Q: What does PBEsol give for HgNa2Cs2Sb2 (R-3m, #166)?
A: The unit cell volume (hexagonal axes) is 913.0 Å³, the number of atoms in the cell is 21 and the volume per atom is 43.48 Å³.

Q: What does r2SCAN+rVV10 give for Ag2K2SiS4 (Ibam, #72)?
A: The unit cell volume is 902.9 Å³ and the number of formula units Z is 4.

Q: What does PBEsol give for Al3IrTa2 (P63/mmc, #194)?
A: The unit-cell volume is 181.6 Å³, the number of formula units Z is 2 and the volume per atom is 15.13 Å³.

Task: estimate the rev-vdW-DF2 result for TlLiBr4 (C2/m, #12).
Answer: cell volume V (Z = 2) 339.8 Å³